First-principles data

- orthorhombic RhPtGa3 (Immm): r2SCAN meta-GGA unscreened Drude plasma frequency ħω_p 5.31 eV, unscreened plasma energy (minimum over polarisation directions) 3.97 eV, lowest plasmon energy 16.39 eV, localized surface plasmon resonance quality factor −ε1/ε2 at 633 nm 0.24, fraction of incident sunlight absorbed by an opaque specimen 36 %, light transmittance τv of a 10 nm layer 26 %
- orthorhombic Ca2Pd8As (Amm2): r2SCAN meta-GGA unscreened Drude plasma frequency ħω_p 3.47 eV, unscreened plasma energy (minimum over polarisation directions) 2.38 eV, localized surface plasmon resonance quality factor −ε1/ε2 at 633 nm 0.34, fraction of incident sunlight absorbed by an opaque specimen 37 %, light transmittance τv of a 10 nm layer 25 %, hyperbolic spectral bandwidth Δ(ħω) 0.00 eV
- La6Ir2AsSe3 (C2/m): r2SCAN+rVV10 unscreened Drude plasma frequency ħω_p 1.90 eV, unscreened plasma energy (minimum over polarisation directions) 1.30 eV, lowest plasmon energy 11.64 eV, fraction of incident sunlight absorbed by an opaque specimen 64 %, light transmittance τv of a 10 nm layer 48 %, hyperbolic spectral bandwidth Δ(ħω) 0.00 eV
- cubic Pt7Ag (Fm-3m): r2SCAN meta-GGA unscreened Drude plasma frequency ħω_p 7.16 eV, localized surface plasmon resonance quality factor −ε1/ε2 at 633 nm 1.1, fraction of incident sunlight absorbed by an opaque specimen 21 %, light transmittance τv of a 10 nm layer 21 %, mean ε2 over 800–2500 nm (interband only, no Drude term) 49
- IrPtZn6 (Pmm2): r2SCAN meta-GGA unscreened Drude plasma frequency ħω_p 5.62 eV, unscreened plasma energy (minimum over polarisation directions) 4.06 eV, lowest plasmon energy 16.13 eV, localized surface plasmon resonance quality factor −ε1/ε2 at 633 nm 0.43, fraction of incident sunlight absorbed by an opaque specimen 36 %, light transmittance τv of a 10 nm layer 27 %
- tetragonal Ir5Zn (P4/mmm): r2SCAN meta-GGA unscreened Drude plasma frequency ħω_p 7.16 eV, unscreened plasma energy (minimum over polarisation directions) 5.47 eV, localized surface plasmon resonance quality factor −ε1/ε2 at 633 nm 0.36, fraction of incident sunlight absorbed by an opaque specimen 25 %, light transmittance τv of a 10 nm layer 11 %, hyperbolic spectral bandwidth Δ(ħω) 0.00 eV
- hexagonal LaIr3Al2 (P6/mmm): r2SCAN meta-GGA unscreened Drude plasma frequency ħω_p 5.49 eV, unscreened plasma energy (minimum over polarisation directions) 3.41 eV, lowest plasmon energy 16.33 eV, localized surface plasmon resonance quality factor −ε1/ε2 at 633 nm 0.32, fraction of incident sunlight absorbed by an opaque specimen 36 %, light transmittance τv of a 10 nm layer 30 %
- Sc3AgAl3Si2 (P-62m): r2SCAN meta-GGA unscreened Drude plasma frequency ħω_p 3.31 eV, unscreened plasma energy (minimum over polarisation directions) 2.25 eV, lowest plasmon energy 15.36 eV, fraction of incident sunlight absorbed by an opaque specimen 45 %, light transmittance τv of a 10 nm layer 20 %, hyperbolic spectral bandwidth Δ(ħω) 0.00 eV
- La2Ge5 (Cmmm): r2SCAN meta-GGA unscreened Drude plasma frequency ħω_p 3.48 eV, unscreened plasma energy (minimum over polarisation directions) 1.03 eV, lowest plasmon energy 14.12 eV, fraction of incident sunlight absorbed by an opaque specimen 42 %, light transmittance τv of a 10 nm layer 24 %, hyperbolic spectral bandwidth Δ(ħω) 0.00 eV
- monoclinic Zr3ZnAl3 (C2/m): r2SCAN meta-GGA unscreened Drude plasma frequency ħω_p 4.19 eV, unscreened plasma energy (minimum over polarisation directions) 2.52 eV, lowest plasmon energy 15.90 eV, fraction of incident sunlight absorbed by an opaque specimen 47 %, light transmittance τv of a 10 nm layer 29 %, hyperbolic spectral bandwidth Δ(ħω) 0.00 eV
- monoclinic Ca4CuIn (C2/c): r2SCAN meta-GGA unscreened Drude plasma frequency ħω_p 2.45 eV, unscreened plasma energy (minimum over polarisation directions) 2.35 eV, lowest plasmon energy 10.13 eV, localized surface plasmon resonance quality factor −ε1/ε2 at 633 nm 0.96, fraction of incident sunlight absorbed by an opaque specimen 35 %, light transmittance τv of a 10 nm layer 44 %
- hexagonal NbMnB (P-62m): r2SCAN meta-GGA unscreened Drude plasma frequency ħω_p 2.25 eV, unscreened plasma energy (minimum over polarisation directions) 1.95 eV, lowest plasmon energy 23.41 eV, fraction of incident sunlight absorbed by an opaque specimen 43 %, light transmittance τv of a 10 nm layer 14 %, hyperbolic spectral bandwidth Δ(ħω) 0.00 eV
- La2Ir3AlSi4 (P-4m2): r2SCAN meta-GGA unscreened Drude plasma frequency ħω_p 4.07 eV, unscreened plasma energy (minimum over polarisation directions) 2.23 eV, lowest plasmon energy 16.06 eV, localized surface plasmon resonance quality factor −ε1/ε2 at 633 nm 0.13, fraction of incident sunlight absorbed by an opaque specimen 44 %, light transmittance τv of a 10 nm layer 35 %
- tetragonal MgNb4Ru5 (P4/mmm): r2SCAN meta-GGA unscreened Drude plasma frequency ħω_p 3.74 eV, unscreened plasma energy (minimum over polarisation directions) 1.66 eV, lowest plasmon energy 12.19 eV, fraction of incident sunlight absorbed by an opaque specimen 41 %, light transmittance τv of a 10 nm layer 12 %, hyperbolic spectral bandwidth Δ(ħω) 0.00 eV
- orthorhombic Pd2PtGe (Fmmm): r2SCAN meta-GGA unscreened Drude plasma frequency ħω_p 2.36 eV, unscreened plasma energy (minimum over polarisation directions) 2.16 eV, lowest plasmon energy 23.09 eV, localized surface plasmon resonance quality factor −ε1/ε2 at 633 nm 0.04, fraction of incident sunlight absorbed by an opaque specimen 39 %, light transmittance τv of a 10 nm layer 16 %
- monoclinic Na2Po5 (C2/m): r2SCAN+rVV10 unscreened Drude plasma frequency ħω_p 3.80 eV, unscreened plasma energy (minimum over polarisation directions) 1.73 eV, lowest plasmon energy 13.06 eV, fraction of incident sunlight absorbed by an opaque specimen 46 %, hyperbolic spectral bandwidth Δ(ħω) 1.40 eV
- orthorhombic Ba2InAl (Amm2): r2SCAN meta-GGA unscreened Drude plasma frequency ħω_p 1.58 eV, unscreened plasma energy (minimum over polarisation directions) 1.20 eV, lowest plasmon energy 9.16 eV, localized surface plasmon resonance quality factor −ε1/ε2 at 633 nm 0.01, fraction of incident sunlight absorbed by an opaque specimen 51 %, light transmittance τv of a 10 nm layer 37 %
- Ti4Ir3Zn (Fmmm): r2SCAN meta-GGA unscreened Drude plasma frequency ħω_p 3.65 eV, unscreened plasma energy (minimum over polarisation directions) 3.28 eV, lowest plasmon energy 13.79 eV, fraction of incident sunlight absorbed by an opaque specimen 42 %, light transmittance τv of a 10 nm layer 21 %, hyperbolic spectral bandwidth Δ(ħω) 0.00 eV
- ScIrIn2 (Cmcm): r2SCAN meta-GGA unscreened Drude plasma frequency ħω_p 4.29 eV, unscreened plasma energy (minimum over polarisation directions) 3.89 eV, lowest plasmon energy 12.66 eV, fraction of incident sunlight absorbed by an opaque specimen 46 %, light transmittance τv of a 10 nm layer 21 %, hyperbolic spectral bandwidth Δ(ħω) 0.00 eV
- orthorhombic La2AlGe3 (Imm2): r2SCAN meta-GGA unscreened Drude plasma frequency ħω_p 3.63 eV, unscreened plasma energy (minimum over polarisation directions) 3.07 eV, lowest plasmon energy 13.92 eV, localized surface plasmon resonance quality factor −ε1/ε2 at 633 nm 0.09, fraction of incident sunlight absorbed by an opaque specimen 44 %, light transmittance τv of a 10 nm layer 32 %
- orthorhombic Zr3InC (Cmcm): r2SCAN meta-GGA unscreened Drude plasma frequency ħω_p 3.68 eV, unscreened plasma energy (minimum over polarisation directions) 2.23 eV, lowest plasmon energy 16.43 eV, fraction of incident sunlight absorbed by an opaque specimen 51 %, light transmittance τv of a 10 nm layer 28 %, hyperbolic spectral bandwidth Δ(ħω) 0.00 eV
- InGa (C2/m): r2SCAN meta-GGA unscreened Drude plasma frequency ħω_p 8.98 eV, unscreened plasma energy (minimum over polarisation directions) 8.49 eV, lowest plasmon energy 12.18 eV, localized surface plasmon resonance quality factor −ε1/ε2 at 633 nm 0.99, fraction of incident sunlight absorbed by an opaque specimen 16 %, light transmittance τv of a 10 nm layer 11 %
- tetragonal YHf3Pd12 (P4/mmm): r2SCAN meta-GGA unscreened Drude plasma frequency ħω_p 3.12 eV, unscreened plasma energy (minimum over polarisation directions) 2.83 eV, lowest plasmon energy 9.64 eV, fraction of incident sunlight absorbed by an opaque specimen 48 %, light transmittance τv of a 10 nm layer 9 %, hyperbolic spectral bandwidth Δ(ħω) 0.00 eV
- tetragonal Ba2MgAu3Ge4 (P-4m2): r2SCAN meta-GGA unscreened Drude plasma frequency ħω_p 4.07 eV, unscreened plasma energy (minimum over polarisation directions) 2.68 eV, lowest plasmon energy 12.04 eV, localized surface plasmon resonance quality factor −ε1/ε2 at 633 nm 0.05, fraction of incident sunlight absorbed by an opaque specimen 44 %, light transmittance τv of a 10 nm layer 38 %
- hexagonal La3IrAl3Sn2 (P-62m): r2SCAN meta-GGA unscreened Drude plasma frequency ħω_p 2.56 eV, unscreened plasma energy (minimum over polarisation directions) 2.40 eV, lowest plasmon energy 13.42 eV, fraction of incident sunlight absorbed by an opaque specimen 50 %, light transmittance τv of a 10 nm layer 21 %, hyperbolic spectral bandwidth Δ(ħω) 0.00 eV
- monoclinic AuRh2Te4 (C2/m): r2SCAN meta-GGA unscreened Drude plasma frequency ħω_p 3.06 eV, unscreened plasma energy (minimum over polarisation directions) 2.16 eV, lowest plasmon energy 17.56 eV, fraction of incident sunlight absorbed by an opaque specimen 46 %, light transmittance τv of a 10 nm layer 22 %, hyperbolic spectral bandwidth Δ(ħω) 0.00 eV
- cubic La3AlC (Pm-3m): r2SCAN meta-GGA unscreened Drude plasma frequency ħω_p 2.29 eV, lowest plasmon energy 7.35 eV, localized surface plasmon resonance quality factor −ε1/ε2 at 633 nm 0.21, fraction of incident sunlight absorbed by an opaque specimen 48 %, light transmittance τv of a 10 nm layer 31 %, mean ε2 over 800–2500 nm (interband only, no Drude term) 24
- cubic ScPd2Sb (Fm-3m): r2SCAN meta-GGA unscreened Drude plasma frequency ħω_p 3.44 eV, lowest plasmon energy 13.37 eV, localized surface plasmon resonance quality factor −ε1/ε2 at 633 nm 0.36, fraction of incident sunlight absorbed by an opaque specimen 49 %, light transmittance τv of a 10 nm layer 31 %, mean ε2 over 800–2500 nm (interband only, no Drude term) 19
- orthorhombic La4Al5Br2 (Cmmm): r2SCAN meta-GGA unscreened Drude plasma frequency ħω_p 1.82 eV, unscreened plasma energy (minimum over polarisation directions) 1.48 eV, lowest plasmon energy 11.63 eV, fraction of incident sunlight absorbed by an opaque specimen 53 %, light transmittance τv of a 10 nm layer 35 %, hyperbolic spectral bandwidth Δ(ħω) 0.00 eV
- orthorhombic LaZnZr2N4 (Cmcm): r2SCAN meta-GGA unscreened Drude plasma frequency ħω_p 2.75 eV, unscreened plasma energy (minimum over polarisation directions) 1.31 eV, lowest plasmon energy 1.60 eV, interband absorption onset energy 0.53 eV, width of the transparency window above the plasmon 1.42 eV, fraction of incident sunlight absorbed by an opaque specimen 67 %
- Sr2In3Sn (Cm): r2SCAN meta-GGA unscreened Drude plasma frequency ħω_p 3.12 eV, unscreened plasma energy (minimum over polarisation directions) 2.43 eV, lowest plasmon energy 11.26 eV, fraction of incident sunlight absorbed by an opaque specimen 42 %, light transmittance τv of a 10 nm layer 16 %, hyperbolic spectral bandwidth Δ(ħω) 0.00 eV
- orthorhombic Ag5Au6Sn (Immm): r2SCAN meta-GGA unscreened Drude plasma frequency ħω_p 6.90 eV, unscreened plasma energy (minimum over polarisation directions) 6.80 eV, localized surface plasmon resonance quality factor −ε1/ε2 at 633 nm 2.0, fraction of incident sunlight absorbed by an opaque specimen 20 %, light transmittance τv of a 10 nm layer 40 %, hyperbolic spectral bandwidth Δ(ħω) 0.00 eV